Calculated properties

When the hexagonal BeO(112̄0)/orthorhombic MgB₄(101) heterojunction, lattice match 2 is calculated with r2SCAN+rVV10 with HSE06 band edges, the valence band discontinuity ΔEv (positive if higher in BeO) is -5.61 eV and the conduction band discontinuity ΔEc (positive if higher in BeO) is 3.31 eV.

When the ferroelectric orthorhombic HfO₂(110)/tetragonal BaTiO₃(110) heterojunction is calculated with r2SCAN+rVV10 with HSE06 band edges, the valence band discontinuity ΔEv (positive if higher in HfO₂) is -0.0278 eV and the conduction band discontinuity ΔEc (positive if higher in HfO₂) is 2.73 eV.

When the rhombohedral Ga₂O₃(0001)/cubic InP(111)B heterojunction is calculated with r2SCAN+rVV10 with HSE06 band edges, the valence band discontinuity ΔEv (positive if higher in Ga₂O₃) is -1.60 eV and the conduction band discontinuity ΔEc (positive if higher in Ga₂O₃) is 1.65 eV.

We ran r2SCAN+rVV10 with HSE06 band edges on the cubic GaSb(110)/hexagonal MoTe₂(0001) heterojunction and found that its valence band discontinuity ΔEv (positive if higher in GaSb) is 0.52 eV and its conduction band discontinuity ΔEc (positive if higher in GaSb) is -0.08 eV.

We ran r2SCAN+rVV10 with HSE06 band edges on the monoclinic ScNbO₄(010)/cubic InSb(110) heterojunction and found that its valence band discontinuity ΔEv (positive if higher in ScNbO₄) is -3.10 eV and its conduction band discontinuity ΔEc (positive if higher in ScNbO₄) is 1.95 eV.

When the rhombohedral KNdS₂(101̄4)/tetragonal Ba₃In₂O₆(001) heterojunction is calculated with r2SCAN+rVV10 with HSE06 band edges (remark: 4f levels left out), the valence band discontinuity ΔEv (positive if higher in KNdS₂) is 1.36 eV and the conduction band discontinuity ΔEc (positive if higher in KNdS₂) is 2.32 eV.

We ran r2SCAN+rVV10 with HSE06 band edges on the cubic ScNiBi(110)/cubic Mg₂Si(110) heterojunction and found that its valence band discontinuity ΔEv (positive if higher in ScNiBi) is 0.68 eV and its conduction band discontinuity ΔEc (positive if higher in ScNiBi) is 0.35 eV.

We ran r2SCAN+rVV10 with HSE06 band edges on the monoclinic As₂Te₃(001)/orthorhombic SrBi₂Ta₂O₉(100) heterojunction and found that its valence band discontinuity ΔEv (positive if higher in As₂Te₃) is 2.98 eV and its conduction band discontinuity ΔEc (positive if higher in As₂Te₃) is -0.09 eV.

We ran r2SCAN+rVV10 with HSE06 band edges on R-3 La4Ti3O12(01-12) on C2/m Ga2O3(100) and found that its valence band discontinuity ΔEv (positive if higher in La₄Ti₃O₁₂) is 0.541 eV and its conduction band discontinuity ΔEc (positive if higher in La₄Ti₃O₁₂) is 0.869 eV.

We ran r2SCAN+rVV10 with HSE06 band edges on the cubic AlAs(110)/rhombohedral RbLaO₂(101̄4) heterojunction and found that its valence band discontinuity ΔEv (positive if higher in AlAs) is 0.99 eV and its conduction band discontinuity ΔEc (positive if higher in AlAs) is -1.78 eV.

When P-4m2 InGaAs2(112) [zincblende (110)] on R3m ZrCl2(0001) is calculated with r2SCAN+rVV10 with HSE06 band edges, the valence band discontinuity ΔEv (positive if higher in InGaAs₂) is -0.56 eV and the conduction band discontinuity ΔEc (positive if higher in InGaAs₂) is -1.37 eV.

We ran r2SCAN+rVV10 with HSE06 band edges on the tetragonal SrHCl(001)/tetragonal CaHI(001) heterojunction and found that its valence band discontinuity ΔEv (positive if higher in SrHCl) is -0.281 eV and its conduction band discontinuity ΔEc (positive if higher in SrHCl) is 0.847 eV.

We ran r2SCAN+rVV10 with HSE06 band edges on the rhombohedral RbDyS₂(0001)/PbFCl-type LaSF(001) heterojunction (remark: 4f levels left out) and found that its valence band discontinuity ΔEv (positive if higher in RbDyS₂) is 2.21 eV and its conduction band discontinuity ΔEc (positive if higher in RbDyS₂) is 2.99 eV.

We ran r2SCAN+rVV10 with HSE06 band edges on the α-CaF₂(111)/orthorhombic Ca₃SiO(110) heterojunction, lattice match 3 and found that its valence band discontinuity ΔEv (positive if higher in CaF₂) is -7.81 eV and its conduction band discontinuity ΔEc (positive if higher in CaF₂) is 1.13 eV.

When the orthorhombic InGaN₂(010) [wurtzite (10-10)]/orthorhombic InPO₄(011) heterojunction, lattice match 2 is calculated with r2SCAN+rVV10 with HSE06 band edges, the valence band discontinuity ΔEv (positive if higher in InGaN₂) is 1.25 eV and the conduction band discontinuity ΔEc (positive if higher in InGaN₂) is -1.68 eV.

We ran r2SCAN+rVV10 with HSE06 band edges on the cubic RbCl(100)/tetragonal Ca₄Sb₂O(001) heterojunction and found that its valence band discontinuity ΔEv (positive if higher in RbCl) is -4.79 eV and its conduction band discontinuity ΔEc (positive if higher in RbCl) is 0.133 eV.

We ran r2SCAN+rVV10 with HSE06 band edges on the rhombohedral LaCuO₂(011̄2)/orthorhombic CaSnO₃(010) heterojunction and found that its valence band discontinuity ΔEv (positive if higher in LaCuO₂) is 1.34 eV and its conduction band discontinuity ΔEc (positive if higher in LaCuO₂) is 0.949 eV.

We ran hybrid DFT (HSE06) on the cubic AlP(110)/cubic AlAs(110) heterojunction and found that its valence band discontinuity ΔEv (positive if higher in AlP) is -0.72 eV.

We ran r2SCAN+rVV10 with HSE06 band edges on the cubic RbCl(100)/orthorhombic P(010) heterojunction and found that its valence band discontinuity ΔEv (positive if higher in RbCl) is -2.60 eV and its conduction band discontinuity ΔEc (positive if higher in RbCl) is 3.30 eV.

When the cubic PbSe(110)/cubic GaN(110) heterojunction is calculated with r2SCAN+rVV10 with HSE06 band edges, the valence band discontinuity ΔEv (positive if higher in PbSe) is 1.55 eV.

When the tetragonal CdSiAs₂(110)/tetragonal AgGaSe₂(110) heterojunction is calculated with hybrid DFT (HSE06) (remark: not checked against measurements), the valence band discontinuity ΔEv (positive if higher in CdSiAs₂) is 0.47 eV and the conduction band discontinuity ΔEc (positive if higher in CdSiAs₂) is 0.53 eV.

We ran r2SCAN+rVV10 with HSE06 band edges on the cubic GeTe(100)/cubic GaAs(100) heterojunction, lattice match 2 and found that its valence band discontinuity ΔEv (positive if higher in GeTe) is 0.0971 eV and its conduction band discontinuity ΔEc (positive if higher in GeTe) is -0.927 eV.

We ran hybrid DFT (HSE06) on the chalcopyrite CuInTe₂(110)/cubic CdSe(110) heterojunction and found that its valence band discontinuity ΔEv (positive if higher in CuInTe₂) is 1.17 eV.

When the orthorhombic MoO₃(100)/orthorhombic Gd₃NbO₇(010) heterojunction is calculated with r2SCAN+rVV10 with HSE06 band edges (remark: 4f levels left out), the valence band discontinuity ΔEv (positive if higher in MoO₃) is -1.14 eV and the conduction band discontinuity ΔEc (positive if higher in MoO₃) is -2.19 eV.